According to r2SCAN+SOC, Bi2S3 (#167) (remark: The undoped crystal's own electrons and holes change the coefficient by 10 μV/K or more up to 10¹⁸ per cm³ at 600 K and up to 10¹⁹ at 900 K, and the second set's often at heavier doping and lower temperature too. Those values hang on the gap, and on giving electrons and holes the same relaxation time. r2SCAN usually makes a gap too narrow. HSE06 gives these bands a gap of 0.86 eV) has a undoped conductivity over relaxation time (a, 600 K) of 0.021 ×10¹⁸ per Ω m s, a undoped conductivity over relaxation time (a, 900 K) of 0.29 ×10¹⁸ per Ω m s, a undoped conductivity over relaxation time (c, 600 K) of 0.011 ×10¹⁸ per Ω m s and a undoped conductivity over relaxation time (c, 900 K) of 0.15 ×10¹⁸ per Ω m s.

According to HSE06+SOC, p-type transport in monoclinic SiAs has a Seebeck coefficient at 300 K (doping 1e+18 per cm³) of 548 μV/K, a Seebeck coefficient at 300 K (doping 1e+19 per cm³) of 349 μV/K, a Seebeck coefficient at 300 K (doping 1e+20 per cm³) of 148 μV/K and a Seebeck coefficient at 300 K (doping 1e+21 per cm³) of 15 μV/K.

At the r2SCAN+rVV10 level, robinsonite (Pb4Sb6S13) shows a density of 5.77 g/cm³. Measurements on Pb4Sb6S13 (C2/m) find a density of 5.7 g/cm³ (robinsonite, monoclinic, X-ray density).

At the r2SCAN with HSE06 band edges level, the point defect V_{In} in In2Ra2O5 (#46) (site 4b at 0.25 0.56 0.02, in the growth that favours it most) (remark: further charges may be stable) shows a formation energy with Fermi level in mid gap of 2.72 eV.

According to PBEsol, the Ir3Cr(100) surface (#59) (8.5 Å film) has a density of states within about 0.2 eV of the Fermi level of 1.044 states/eV per atom, a spin polarisation near the Fermi level of 11.57 % and a largest spin moment on one atom of 1.564 μB.

According to r²SCAN, Zn2MgS2Se (#119) (+1.5% shear strain between [110] and [001]) has a mean distance to the nearest neighbour of 2.384 Å, a shortest distance from Zn to its first shell of neighbours of 2.359 Å and a longest distance from Zn to its first shell of neighbours of 2.441 Å.

According to r²SCAN, Cu2Pd2As (#15) has a unscreened plasma energy of free electrons of 4.50 eV, a least unscreened plasma energy over polarisations of 3.67 eV, a lowest plasmon of 14.66 eV, a plasmonic quality −ε1/ε2 at 633 nm of 0.22, a sunlight absorbed by an opaque piece of 38 % and a daylight through a 10 nm film of 26 %.

According to r²SCAN, AlFeCoS4 (#91) has a bulk modulus of 100 GPa.

At the r2SCAN+rVV10 level, TiBa2S4 (#11) shows a nearest neighbours (Ti–S) of 2.23 Å and a nearest neighbours (Ba–S) of 3.13 Å.

At the r²SCAN level, Al10Ba3GeO20 (#12) shows a formation energy of -3.21 eV per atom.

At the r2SCAN+rVV10 level, the UH8C14O6(100) surface (#12) (outermost layer O, subsurface 4 H, from the bulk band edges) shows a surface ionization energy of 6.46 eV.

According to HSE06, Bi3LaCa3 (#198) has a calculated band gap of 1.06 eV.

At the r²SCAN level, the W2B(312) surface (#140) shows a surface energy of 3.50 J/m².

At the the RPA on the bulk modulus (on r2SCAN's orbitals) level, ZnPdLu (#189) shows a bulk modulus by the RPA of 99 GPa.

According to r²SCAN, Al2Pd9Y (#123) has a shear modulus of 50.6 GPa, a Young's modulus of 138 GPa, a Poisson ratio of 0.36, a density of 9.88 g/cm³, a hydrostatic bulk modulus of 162 GPa and a universal anisotropy index of 1.6.

At the HSE06 level, UMn2Li3Se6 (#12) shows a calculated least direct gap of 1.19 eV.

According to r²SCAN, InBa2 (#189) has a calculated band gap of 0.00 eV.

At the r2SCAN+U level, NaMgCo2F8 (Cmmm) shows a quadrupole coupling size (Mg) of 4.38 MHz, a highest NQR line (Mg) of 1.31 MHz, a field gradient Vzz (Co) of 10.5 ×10²¹ V/m², a field gradient's asymmetry (Co) of 0.52, a quadrupole coupling size (Co) of 106 MHz and a highest NQR line (Co) of 22.1 MHz.

According to r2SCAN+rVV10 with HSE06 band edges, the point defect H_{i} in InAsSe3 (#36) (in the growth that favours it most) has a formation energy with Fermi level at valence band top (charge +1) of 0.61 eV and a formation energy with Fermi level at valence band top (charge -1) of 2.07 eV.

According to r²SCAN, Hf2PtCu (P21/m) has a formation energy of -0.70 eV per atom.

According to r2SCAN+rVV10, HgI3 (#5) has a mean Bader charge (Hg) of 0.44 e and a mean Bader charge (I) of -0.15 e.

At the r2SCAN+rVV10 level, amorphous Si34.3Zr5.6O20.4N39.6 (remark: a learned potential made the glass) shows a harmonic heat capacity (500 K) of 0.834 J/(g K) and a harmonic heat capacity (600 K) of 0.891 J/(g K).

At the PET-OMat-S+D3(BJ) (machine-learned potential) level, a sheet of In3GaTe2Se2 (Pm) (1 layer) shows a cleavage energy of 0.30 J/m².

According to r2SCAN+rVV10, C15H10ClNO4S (#2) has an energy above hull of 291 meV/atom, a cohesive energy of 5.19 eV/atom and a density of 1.67 g/cm³.